Computed values

Cr3Si-type V3Ge | PBEsol+DMFT | electronic specific heat coefficient: 23.920 mJ/(mol K²) [expt.: Sommerfeld coefficient 30 mJ/(mol K²)]
UCo6Ge6 in P6/mmm | DFT (r2SCAN) | hull distance: 122 meV atom⁻¹ | crystal binding energy relative to isolated atoms: 4.49 eV per atom | density of states at the Fermi level: 0.42 per eV per atom | band-structure Sommerfeld coefficient γ_band: 12.7 mJ/(mol K²) | D_calc: 9.82 g/cc | formation enthalpy with spin-orbit coupling: -0.103 eV per atom
Sn4La3 in Cmcm, #63 | DFT (r2SCAN) | hull distance: 0.0 meV atom⁻¹ | crystal binding energy relative to isolated atoms: 4.41 eV per atom | density of states at the Fermi level: 0.40 per eV per atom | band-structure Sommerfeld coefficient γ_band: 6.58 mJ/(mol K²) | D_calc: 6.75 g/cc | formation enthalpy with spin-orbit coupling: -0.865 eV per atom
AsTe in Fm-3m, #225 | r2SCAN+rVV10 | lattice vibrational entropy at 50 K: 15.6 J/(mol K) | lattice vibrational entropy at 100 K: 40.6 J/(mol K) | lattice vibrational entropy at 200 K: 72.2 J/(mol K) | lattice vibrational entropy at 298 K: 91.6 J/(mol K) | lattice vibrational entropy at 600 K: 126.0 J/(mol K) | lattice vibrational entropy at 1000 K: 151.4 J/(mol K)
AlMgCu2S4 in I-42m, #121 | DFT (r2SCAN) | hull distance: 40 meV atom⁻¹ | crystal binding energy relative to isolated atoms: 4.06 eV per atom | density of states at the Fermi level: 0.47 per eV per atom | band-structure Sommerfeld coefficient γ_band: 8.88 mJ/(mol K²) | D_calc: 3.30 g/cc
ZrTi2Co6Ge3 in Immm | PBEsol+DMFT | electronic specific heat coefficient: 77.03 mJ/(mol K²)
Ni5P2 in Ibam, #72 | DFT (r2SCAN) | hull distance: 27 meV atom⁻¹ | crystal binding energy relative to isolated atoms: 4.74 eV per atom | density of states at the Fermi level: 0.52 per eV per atom | band-structure Sommerfeld coefficient γ_band: 8.68 mJ/(mol K²) | D_calc: 7.95 g/cc [expt.: Ni5P2 (P-3): density 7.28 g/cm³]
SrSi2 in P4332 | PET-OMAD-S (machine-learned potential) | lowest q = 0 optical phonon frequency ν_opt (minus sign if imaginary): 60.78 cm-1 | coefficient of linear expansion at room temperature averaged over the three principal axes: 9.168 10⁻⁶/K | heat-capacity-weighted average of the mode Grüneisen parameters at room temperature: 0.978 | heat capacity Cp at room temperature: 67.95 J/(mol K) | 298.15 K entropy: 89.76 J/(mol K)